When KFe$_{4}$Si$_{3}$O$_{12}$ in P$\bar{1}$ is calculated with r2SCAN+U, the maximum atomic magnetic moment μ$_{max}$ is 3.95 μ_B, the saturation magnetic polarisation J$_{s}$ is 0.00 T and the ferromagnetic stabilization energy relative to the lowest competing magnetic order is -62.7 meV per magnetic atom.
We ran r2SCAN+U on CaCu$_{3}$TiTc$_{3}$O$_{12}$ in R$\bar{3}$ (remark: the magnetic order is undecided) and found that its maximum atomic magnetic moment μ$_{max}$ is 1.57 μ_B, its saturation magnetic polarisation J$_{s}$ is 0.00 T and its ferromagnetic stabilization energy relative to the lowest competing magnetic order is -121.2 meV per magnetic atom.
When SrMgFe$_{4}$O$_{8}$ in P2$_{1}$ is calculated with DFT-HSE06, the maximum atomic magnetic moment μ$_{max}$ is 3.74 μ_B, the saturation magnetic polarisation J$_{s}$ is 0.00 T and the ferromagnetic stabilization energy relative to the lowest competing magnetic order is -269 meV per magnetic atom.
When V$_{2}$OCl$_{4}$ in P4$_{2}$/mmc is calculated with r2SCAN+U+rVV10, the maximum atomic magnetic moment μ$_{max}$ is 1.43 μ_B, the saturation magnetic polarisation J$_{s}$ is 0.00 T and the ferromagnetic stabilization energy relative to the lowest competing magnetic order is -9 meV per magnetic atom.
We ran r2SCAN+U on HfMoO$_{4}$ in P2/c and found that its maximum atomic magnetic moment μ$_{max}$ is 1.14 μ_B, its saturation magnetic polarisation J$_{s}$ is 0.00 T and its ferromagnetic stabilization energy relative to the lowest competing magnetic order is -1 meV per magnetic atom.
We ran r2SCAN+U+rVV10 on CoMoOF$_{5}$ in P1 and found that its maximum atomic magnetic moment μ$_{max}$ is 2.62 μ_B, its saturation magnetic polarisation J$_{s}$ is 0.00 T and its ferromagnetic stabilization energy relative to the lowest competing magnetic order is -13 meV per magnetic atom.
We ran DFT-r2SCAN on Rb2VSe3 in C2/m and found that its maximum atomic magnetic moment μ$_{max}$ is 0.52 μ_B, its saturation magnetic polarisation J$_{s}$ is 0.00 T and its ferromagnetic stabilization energy relative to the lowest competing magnetic order is -89 meV per magnetic atom.
When Heusler Co$_{2}$MnSi is calculated with DFT-r2SCAN, the maximum atomic magnetic moment μ$_{max}$ is 3.08 μ_B, the saturation magnetic polarisation J$_{s}$ is 1.34 T, the magnitude of the spin polarisation P at the Fermi energy is 100 % and the ferromagnetic stabilization energy relative to the lowest competing magnetic order is 182 meV per magnetic atom. As measured, Co2MnSi (Fm-3m) has an ordered moment of 3.6 μB (L21, for Mn) and a saturation magnetisation of 1.256 T (L21).
When Fe2GeO5 in P-1 is calculated with r2SCAN+U, the maximum atomic magnetic moment μ$_{max}$ is 4.00 μ_B, the saturation magnetic polarisation J$_{s}$ is 0.00 T and the ferromagnetic stabilization energy relative to the lowest competing magnetic order is -48 meV per magnetic atom.
When ScNi$_{3}$Si$_{2}$ in C2/m is calculated with DFT-r2SCAN (remark: the magnetic order is undecided), the maximum atomic magnetic moment μ$_{max}$ is 0.17 μ_B, the saturation magnetic polarisation J$_{s}$ is 0.03 T, the magnitude of the spin polarisation P at the Fermi energy is 5 % and the ferromagnetic stabilization energy relative to the lowest competing magnetic order is 3 meV per magnetic atom.
When PdNbO4 in P21/c is calculated with DFT-r2SCAN, the maximum atomic magnetic moment μ$_{max}$ is 0.56 μ_B, the saturation magnetic polarisation J$_{s}$ is 0.00 T and the ferromagnetic stabilization energy relative to the lowest competing magnetic order is -20 meV per magnetic atom.
When Mn$_{9}$Co$_{4}$Po$_{3}$ in Cmmm is calculated with DFT-r2SCAN (remark: the magnetic order is undecided), the maximum atomic magnetic moment μ$_{max}$ is 4.45 μ_B, the saturation magnetic polarisation J$_{s}$ is 0.00 T, the magnitude of the spin polarisation P at the Fermi energy is 0.00 % and the ferromagnetic stabilization energy relative to the lowest competing magnetic order is -89 meV per magnetic atom.
We ran DFT-r2SCAN on Sc$_{4}$Mg$_{3}$Ag$_{3}$ in P4/nmm (remark: the magnetic order is undecided) and found that its maximum atomic magnetic moment μ$_{max}$ is 0.28 μ_B, its saturation magnetic polarisation J$_{s}$ is 0.02 T, its magnitude of the spin polarisation P at the Fermi energy is 2 % and its ferromagnetic stabilization energy relative to the lowest competing magnetic order is 1 meV per magnetic atom.
We ran DFT-PBEsol on Fe$_{2}$Ga$_{3}$ in P$\bar{3}$m1 and found that its maximum atomic magnetic moment μ$_{max}$ is 1.87 μ_B, its saturation magnetic polarisation J$_{s}$ is 0.00 T, its magnitude of the spin polarisation P at the Fermi energy is 0.00 % and its ferromagnetic stabilization energy relative to the lowest competing magnetic order is -22 meV per magnetic atom.
When Ti$_{7}$O$_{9}$N$_{2}$ in C2/m is calculated with DFT-r2SCAN, the maximum atomic magnetic moment μ$_{max}$ is 0.48 μ_B, the saturation magnetic polarisation J$_{s}$ is 0.00 T, the magnitude of the spin polarisation P at the Fermi energy is 0.00 % and the ferromagnetic stabilization energy relative to the lowest competing magnetic order is -24 meV per magnetic atom.
When Ni$_{4}$TiGeO$_{8}$ in F$\bar{4}$3m is calculated with r2SCAN+U, the maximum atomic magnetic moment μ$_{max}$ is 1.69 μ_B, the saturation magnetic polarisation J$_{s}$ is 0.00 T and the ferromagnetic stabilization energy relative to the lowest competing magnetic order is -2 meV per magnetic atom.